According to r2SCAN shifted to the HSE06 gap + spin-orbit coupling, Bi4O3(BO3)2 [P21/c] has a n(0) of 2.26, an ε_∞ of 5.11, a real part of the complex refractive index at 589 nm of 2.36, a long-wavelength birefringence of 0.034, a double refraction for 589 nm light of 0.036 and an Abbe value of 18.